First-principles data

CsBe₄As₃ in P4/mmm, No. 123 by PBEsol -> volume of the unit cell 146.4 Å³, number of atoms in the cell 8
Ba2ZnSeO6 in R-3m by r2SCAN -> cell volume (hexagonal axes, Z = 6) 794.0 Å³
GaAl₂SbP₂ in Cm, No. 8 by PET-MAD-S 1.6 (machine-learned potential) -> volume of the unit cell 276.6 Å³, number of atoms in the cell 12
chalcopyrite AGS in I4̄2d, No. 122 by optB88-vdW -> volume of the conventional unit cell 356.8 Å³, number of atoms in the cell 16
HfTi₅Si₆ in Pmmm, No. 47 by PBEsol -> volume of the unit cell (Z = 1) 176.1 Å³
FrCuNpTe₃ in Cmmm, No. 65 by r2SCAN+rVV10 -> cell volume V (Z = 4) 859.4 Å³
Ga₃Al₃Sb₄As₂ in P3m1, No. 156 by PET-OMat-S (machine-learned potential) -> cell volume V 333.9 Å³, number of atoms in the cell 12
LuWO₄ in Cmmm, No. 65 by r2SCAN -> unit cell volume (Z = 2) 150.3 Å³
Mg4Zn3HgF8 in R-3m by PBEsol -> unit cell volume (hexagonal axes) 801.4 Å³, number of formula units Z 3, volume per atom 16.70 Å³
In2ZrSi3O9 in P63/m by HSE06 -> volume of the unit cell (30 atoms) 438.9 Å³, volume per atom 14.63 Å³
TaZnGe₂ in P4/nmm, No. 129 by r2SCAN -> cell volume V (8 atoms) 128.4 Å³
BaSrNCl in R3m by PBEsol -> unit cell volume (hexagonal axes) 293.7 Å³, number of atoms in the cell 12, volume per atom 24.47 Å³
AlSbO₄ (aluminium antimonate) in I4₁md, No. 109 by r2SCAN -> unit cell volume 245.0 Å³, number of atoms in the cell 24
BaPd2AsSb in I4/mmm by PET-OMAD-S (machine-learned potential) -> volume of the conventional unit cell (20 atoms) 446.2 Å³
Ti₂S₃Te in R3̄m, No. 166 by PBE -> unit cell volume (hexagonal axes) 778.4 Å³, number of formula units Z 6
Y3AlF12 in Im-3m by PBE -> unit cell volume (Z = 2) 604.7 Å³
CaIn₃ in Pm3̄m, No. 221 by MACE-MPA-0 (machine-learned potential) -> unit-cell volume (4 atoms) 105.8 Å³
Eu3ReC7 in Cmcm by PBE+U -> unit cell volume (Z = 4) 671.9 Å³
Si (elemental silicon) by SCAN -> conventional cell volume (8 atoms) 159.8 Å³, volume per atom 19.98 Å³
Cs₂TiS₄ in C222₁, No. 20 by r2SCAN+rVV10 -> unit cell volume 796.3 Å³, number of formula units Z 4
Cs₂NaAsO₄ in P2₁/m, No. 11 by PBE -> volume of the unit cell 325.3 Å³, number of formula units Z 2, volume per atom 20.33 Å³
Pb₃CdTeSe₃ in P4mm, No. 99 by PET-OMAD-S (machine-learned potential) -> unit cell volume (8 atoms) 226.6 Å³
SnWMoS₆ in Cm, No. 8 by r2SCAN+D3(BJ) -> unit-cell volume 353.2 Å³, number of formula units Z 2
ordered In₀.₅Ga₀.₅O in P4mm, No. 99 by r2SCAN+rVV10 -> cell volume (4 atoms) 62.46 Å³
Tl₂SrNpBr₈ in P2/m, No. 10 by r2SCAN+rVV10 -> unit cell volume 454.7 Å³, number of atoms in the cell 12
tetragonal GeS2 in I-42d by r2SCAN+D3(BJ) -> cell volume V (Z = 4) 279.0 Å³, volume per atom 23.25 Å³
WRu₃ in P6₃/mmc, No. 194 by r2SCAN -> unit-cell volume 112.3 Å³, number of atoms in the cell 8
NbV₅Ir₂ in P4̄m2, No. 115 by r2SCAN -> unit cell volume 112.7 Å³, number of atoms in the cell 8
BaPd₃Ga₂ in P6/mmm, No. 191 by LDA -> unit cell volume 109.0 Å³, number of formula units Z 1
stannite Cu2MnSnS4 in I-42m by PBE -> unit-cell volume 333.6 Å³, number of atoms in the cell 16
FeCo₅Al₄ in P4/mmm, No. 123 by PBEsol -> unit cell volume 112.3 Å³, number of formula units Z 1, volume per atom 11.23 Å³
GaSi₂Ge in R3m, No. 160 by LDA -> volume of the conventional unit cell (hexagonal axes) 209.5 Å³, number of atoms in the cell 12, volume per atom 17.46 Å³